Computed values

| compound | space group | theory | permittivity at 633 nm (ε1) | permittivity at 633 nm (ε2) |
|---|---|---|---|---|
| triclinic Sc3MgZr4 | P-1 | r2SCAN | -1.6 | 21 |
| La2NiIn8 | P4/mmm | r2SCAN | -11 | 28 |
| tetragonal SrNi2AsP | I4mm | r2SCAN | -1.5 | 6.2 |
| tetragonal Pd7Bi2SbAs2 | I4/mmm | r2SCAN | -12 | 24 |